First-principles data

C5H6Cl2GaN (space group P-1) was studied in r2SCAN+rVV10 shifted to the HSE06 gap, where its refractive index at 589 nm at 45° to the c axis equals 1.64, its RI at 589 nm (vibration direction 30° from a) equals 1.82 and its refractive index at 589 nm at 47° to the c axis equals 1.84. CaV5O7 (space group P2_1/m) was studied in r2SCAN+U, where its K/G equals 2.17, its longitudinal sound velocity vL equals 7.64 km/s, its shear-wave speed cs equals 4.08 km/s, its Debye sound velocity vD equals 4.56 km/s, its Debye temperature θD equals 622 K and its theoretical minimum κL equals 1.8 W/m-K. Within DFT-r2SCAN, Zn3FeCr8Se16 (space group R3m) is found to have an opposite-spin valence band edge below the VBM of 0.41 eV and a spin splitting between the conduction band edges of 0.09 eV. Li5Bi (space group P-3m1) was studied in DFT-r2SCAN, where its heat of formation equals -0.40 eV/atom. Within DFT-r2SCAN, Zr3PSe3 (space group P2_1/m) is found to have a bulk modulus B0 of 73 GPa. Within r2SCAN+U, Ba5Co5O14 (space group C2) is found to have a hole mass along the b-axis of 1.5 m₀ and an effective mass of holes in the a direction of 10 m₀. Within DFT-r2SCAN, purple gold (AuAl2) is found to have a r2SCAN plasma frequency of 7.72 eV, a line resistivity at 8 nm linewidth and 300 K (square cross-section, r2SCAN) of 17.5 μΩ cm, a phonon-limited resistivity at 77 K from the Ziman formula (r2SCAN) of 0.75 μΩ cm, a Drude scattering time τ at 300 K of 13.7 fs, a temperature coefficient of the phonon-limited resistivity at 300 K in r2SCAN of 0.388 % per K and a resistivity anisotropy ρ_max/ρ_min (r2SCAN) of 1.00. Within DFT-r2SCAN, YWO4Br (space group P-1) is found to have a 45 component of the elastic stiffness tensor in Voigt notation of 1.6 GPa, a 46 component of the elastic stiffness tensor in Voigt notation of 2.2 GPa and a 56 component of the elastic stiffness tensor in Voigt notation of 3.5 GPa. Within DFT-r2SCAN, a Mo(Sn) center in melt-quenched amorphous Sn33.33O66.67 (mean over sites) (remark: the same calculation in HSE06 failed its lab check; a learned potential made the glass; only 1 of 6 sites gave a value) is found to have an ε(0/1-) − Ev of 2.15 eV and an ε(1+/1-) − Ev of 2.08 eV. LaPdAl4(010) (space group Cmcm) (half a layer of Al termination above Al) was studied in DFT-r2SCAN, where its change in distance of the outermost Al atoms from the slab midplane on relaxation equals -0.39 Å. Within r2SCAN+rVV10, a zinc sulfide (110) [F-43m]/osmium diantimonide (110) [Pnnm] junction is found to have a work of separation of 0.579 J m-2, a shortest nearest-neighbour distance across the interface of 2.62 Å and an interface dipole potential step ΔV of 0.439 eV. SrAg2Te2 (space group P-3m1) was studied in r2SCAN+rVV10 shifted to the HSE06 gap, where its refractive index n (λ → ∞) equals 2.76, its ion-clamped dielectric constant equals 7.61, its refractive index at 589 nm equals 3.14, its static electronic birefringence equals 0.009, its optical anisotropy Δn (589 nm) equals 0.065 and its direct absorption onset at α = 1 μm⁻¹ equals 1.86 eV. ScZrTc3Ru (space group P63mc) was studied in DFT-r2SCAN, where its heat of formation equals -0.40 eV/atom. Within r2SCAN+rVV10, C8H6Br2HgN4 (space group P2_1/c) is found to have an energy above hull (E_hull) of 273 meV per atom, a cohesive energy of 4.71 eV/atom, a calculated density of 3.20 g/cm3 and a formation enthalpy with spin-orbit coupling of -0.012 eV/atom. Within r2SCAN+rVV10, CaTiSe3 (space group P6_3/mmc) is found to have an abs(CQ) for Ti of 17.7 MHz, a maximum titanium nuclear quadrupole resonance (NQR) frequency of 3.79 MHz, an EFG Vzz (Se) of -2.08 ×10²¹ V/m² and a Se quadrupolar asymmetry parameter ηQ of 0.03. TiO2(B) (+1% uniaxial strain along [100], other dimensions held) was studied in DFT-r2SCAN (remark: doubtful), where its harmonic average of the effective mass of holes over crystal directions equals 3.914 m₀. Experimentally, unstrained TiO2 (anatase, I41/amd) has a hole mass of 0.8 m_e.